DFT results

formula; space group; theory; result
Sc5Mg4Al; #123; DFT (r2SCAN); net spin moment 0.04 μB per atom
Sr5MnFe4O10; #65; r2SCAN+U; "Mn–O nearest-neighbor distance 1.92 angstrom; Fe–O nearest-neighbor distance 1.97 angstrom; Sr–O nearest-neighbor distance 2.63 angstrom"
Cs2AlVTe4; #5; PBEsol+SOC; "largest local magnetic moment (spin contribution) 1.937 μB; max. abs. orbital moment on a single atom 0.005 μB"
Tl2PbS2; #166; r2SCAN+rVV10; net spin moment 0.00 μB per atom